Simulation summary

Calculations on grattarolaite (Fe3O3(PO4)) (R3m) with r2SCAN+U yield a pressure coefficient of the highest-frequency mode of 5.1 cm-1/GPa, a −d ln ω_max/d ln V of 0.72, a lowest mode gamma of vibrations at 50 cm-1 or higher of -1.03 and a bulk modulus B of 153 GPa.

Calculations on Hf3GeO8 (P-43m, no. 215) with r²SCAN yield a pressure coefficient of the highest-frequency mode of 3.3 cm-1/GPa, a −d ln ω_max/d ln V of 1.08, a lowest mode gamma of vibrations at 50 cm-1 or higher of -0.68 and a bulk modulus B of 249 GPa.

Calculations on B19 TiPt (Pmma, no. 51) with r²SCAN yield a pressure coefficient of the highest-frequency mode of 2.9 cm-1/GPa, a −d ln ω_max/d ln V of 2.29, a lowest mode gamma of vibrations at 50 cm-1 or higher of 1.3 and a bulk modulus B of 202 GPa.

With r²SCAN, we obtain for MgZnSeS (R3m, no. 160) a pressure coefficient of the highest-frequency mode of 9.2 cm-1/GPa, a −d ln ω_max/d ln V of 1.64, a lowest mode gamma of vibrations at 50 cm-1 or higher of -1.5 and a bulk modulus B of 62 GPa.

With r2SCAN+rVV10, we obtain for WMoS4 (Amm2, no. 38) a pressure coefficient of the highest-frequency mode of 1.8 cm-1/GPa, a −d ln ω_max/d ln V of 0.14, a lowest mode gamma of vibrations at 50 cm-1 or higher of 0.07 and a bulk modulus B of 37 GPa.

With r2SCAN+U, we obtain for Ba2CoB6O12 (R-3, no. 148) a pressure coefficient of the highest-frequency mode of 4.9 cm-1/GPa, a −d ln ω_max/d ln V of 0.20, a lowest mode gamma of vibrations at 50 cm-1 or higher of -0.18 and a bulk modulus B of 64 GPa.

Calculations on Au2O(SeO3)2 (Pba2, no. 32) with r2SCAN+rVV10 yield a pressure coefficient of the highest-frequency mode of 2.4 cm-1/GPa, a −d ln ω_max/d ln V of 0.11, a lowest mode gamma of vibrations at 50 cm-1 or higher of -0.28 and a bulk modulus B of 37 GPa.

With r²SCAN, we obtain for Cs2Cu3ZrF12 (R-3m) a pressure coefficient of the highest-frequency mode of 7.3 cm-1/GPa, a −d ln ω_max/d ln V of 0.49, a lowest mode gamma of vibrations at 50 cm-1 or higher of -0.7 and a bulk modulus B of 38 GPa.

With r²SCAN, we obtain for Mg2CdZnS4 (I-42m, no. 121) a pressure coefficient of the highest-frequency mode of 10.1 cm-1/GPa, a −d ln ω_max/d ln V of 1.87, a lowest mode gamma of vibrations at 50 cm-1 or higher of -1.1 and a bulk modulus B of 64 GPa.

With r²SCAN, we obtain for Pt2Sn3 (P6_3/mmc, no. 194) a pressure coefficient of the highest-frequency mode of 3.1 cm-1/GPa, a −d ln ω_max/d ln V of 2.11, a lowest mode gamma of vibrations at 50 cm-1 or higher of 2.0 and a bulk modulus B of 118 GPa.

Calculations on CaPt5 (P6/mmm, no. 191) with r²SCAN yield a pressure coefficient of the highest-frequency mode of 3.3 cm-1/GPa, a −d ln ω_max/d ln V of 2.65, a lowest mode gamma of vibrations at 50 cm-1 or higher of -2.7 and a bulk modulus B of 183 GPa.

Calculations on LaNi2In (Pmma, no. 51) with r²SCAN yield a pressure coefficient of the highest-frequency mode of 4.4 cm-1/GPa, a −d ln ω_max/d ln V of 1.54, a lowest mode gamma of vibrations at 50 cm-1 or higher of 0.7 and a bulk modulus B of 81 GPa.

With r²SCAN, we obtain for MgHfRh2 (Fm-3m, no. 225) a pressure coefficient of the highest-frequency mode of 2.8 cm-1/GPa, a −d ln ω_max/d ln V of 1.58, a lowest mode gamma of vibrations at 50 cm-1 or higher of 1.58 and a bulk modulus B of 171 GPa.

Calculations on SrO2 (I4/mmm, no. 139) with r²SCAN yield a pressure coefficient of the highest-frequency mode of 6.1 cm-1/GPa, a −d ln ω_max/d ln V of 0.56, a lowest mode gamma of vibrations at 50 cm-1 or higher of 0.56 and a bulk modulus B of 85 GPa.

With r2SCAN+U, we obtain for BaVO3 (P1, no. 1) a pressure coefficient of the highest-frequency mode of -0.2 cm-1/GPa, a −d ln ω_max/d ln V of -0.04, a lowest mode gamma of vibrations at 50 cm-1 or higher of -0.37 and a bulk modulus B of 121 GPa.

With r²SCAN, we obtain for Sr2AlO3F (P4/nmm) a pressure coefficient of the highest-frequency mode of 2.8 cm-1/GPa, a −d ln ω_max/d ln V of 0.46, a lowest mode gamma of vibrations at 50 cm-1 or higher of 0.3 and a bulk modulus B of 117 GPa.

Calculations on HfVP (Pnma, no. 62) with r²SCAN yield a pressure coefficient of the highest-frequency mode of 3.7 cm-1/GPa, a −d ln ω_max/d ln V of 1.75, a lowest mode gamma of vibrations at 50 cm-1 or higher of 1.3 and a bulk modulus B of 195 GPa.

Calculations on dolomite-type CaSn(BO3)2 with r²SCAN yield a pressure coefficient of the highest-frequency mode of 5.2 cm-1/GPa, a −d ln ω_max/d ln V of 0.51, a lowest mode gamma of vibrations at 50 cm-1 or higher of -0.28 and a bulk modulus B of 122 GPa.

Calculations on SrCaSi (Pnma, no. 62) with r²SCAN yield a pressure coefficient of the highest-frequency mode of 8.0 cm-1/GPa, a −d ln ω_max/d ln V of 1.21, a lowest mode gamma of vibrations at 50 cm-1 or higher of 0.4 and a bulk modulus B of 37 GPa.

With r²SCAN, we obtain for Hf3SiO8 (I-42m, no. 121) a pressure coefficient of the highest-frequency mode of 3.6 cm-1/GPa, a −d ln ω_max/d ln V of 0.99, a lowest mode gamma of vibrations at 50 cm-1 or higher of -0.28 and a bulk modulus B of 238 GPa.

With r2SCAN+rVV10, we obtain for In2Te5(I) (Cc, no. 9) a pressure coefficient of the highest-frequency mode of 3.3 cm-1/GPa, a −d ln ω_max/d ln V of 0.30, a lowest mode gamma of vibrations at 50 cm-1 or higher of -0.4 and a bulk modulus B of 18 GPa.

With r2SCAN+U, we obtain for AlWO4 (C2/m) a pressure coefficient of the highest-frequency mode of 4.7 cm-1/GPa, a −d ln ω_max/d ln V of 1.37, a lowest mode gamma of vibrations at 50 cm-1 or higher of -4.1 and a bulk modulus B of 263 GPa.

With r²SCAN, we obtain for La3AlVS7 (P63) a pressure coefficient of the highest-frequency mode of 8.7 cm-1/GPa, a −d ln ω_max/d ln V of 1.07, a lowest mode gamma of vibrations at 50 cm-1 or higher of -0.1 and a bulk modulus B of 58 GPa.